Simulation summary

Task: estimate the r2SCAN with spin–orbit coupling result for Ni₈MnMg₃ (space group R3m).
Answer: magnetic anisotropy energy (MAE) -0.0057 meV per magnetic atom and total spin magnetisation (μ₀M_spin) 0.58 T

Task: estimate the r2SCAN with spin–orbit coupling result for electrons in ZrTiO4 (space group P2/c).
Answer: thermoelectric power (TEP) at room temperature with doping of 1e+18 per cubic centimetre -680 uV/K, thermoelectric power (TEP) at room temperature with doping of 1e+19 per cubic centimetre -482 uV/K, thermoelectric power (TEP) at room temperature with doping of 1e+20 per cubic centimetre -288 uV/K and thermoelectric power (TEP) at room temperature with doping of 1e+21 per cubic centimetre -128 uV/K

Task: estimate the BEEF-vdW result for Pt₂Hf₂S₂Te₅Se (space group Cm).
Answer: E_form -0.62 eV/atom

Task: estimate the r2SCAN result for the 119Sn Mössbauer spectrum of SnPtGd (space group Pnma).
Answer: δIS (Sn, rel. to CaSnO₃ or SnO₂) 1.63 mm/s, ΔEQ(Sn) -0.79 mm/s, main component Vzz of the EFG tensor at Sn 9.55 ×10²¹ V/m² and EFG asymmetry parameter η at the Sn site 0.08

Task: estimate the r2SCAN result for ordered Rb₀.₅K₁.₅O₃ (space group R3̄c).
Answer: O 2p PDOS at EF (states/eV/O atom) 1.45

Task: estimate the r2SCAN result for GaMnSe₃ (space group Pnma) (T = 300 K) (remark: metallic, and in good metals electrons carry most of the heat; the lattice part leaves out scattering by electrons, so may be too high).
Answer: lattice thermal conductivity along the a axis within a single 100 nm grain 0.77 W m⁻¹ K⁻¹, lattice thermal conductivity κL of an individual 100 nm crystallite along the b axis 3.1 W m⁻¹ K⁻¹ and κL along c in a single 100 nm grain 0.61 W m⁻¹ K⁻¹

Q: What does r2SCAN give for magnesium rubidium phosphate (space group Pna2₁)?
A: The effective hole mass parallel to a is 3.9 m₀, the b-axis hole effective mass is 12 m₀ and the hole eff. mass (c direction) is 23 m₀.

Task: estimate the r2SCAN result for Hf2AlB2 (space group Cmmm).
Answer: single-crystal elastic constant C44 170 GPa, single-crystal elastic constant C55 200 GPa and single-crystal elastic constant C66 147 GPa

Task: estimate the r2SCAN+rVV10 result for PbKCsSe₂ (space group C2/m).
Answer: mean atomic volume 39.0 Å3/atom

Task: estimate the r2SCAN result for Ti₂NiAg₂Se₆ (space group P3̄1m).
Answer: mean net atomic charge of Ag from Bader analysis 0.43 e, mean net atomic charge of Ni from Bader analysis 0.70 e, mean net atomic charge of Ti from Bader analysis 1.73 e and mean net atomic charge of Se from Bader analysis -0.83 e

Task: estimate the r2SCAN+rVV10 result for Ru(0001) on PdSi(011) (MnP structure) (remark: this method failed its lab check).
Answer: interface separation energy 3.82 J/m², adhesion energy Wad (capped at twice the metal's surface energy) 3.82 J/m² and Young contact angle θY 80 deg

Q: What does PBEsol give for Hf₅Ti₂C₇ (space group R3m)?
A: The lowest Γ-point phonon frequency excluding acoustic modes (imaginary reported as negative) is 40.72 cm^-1.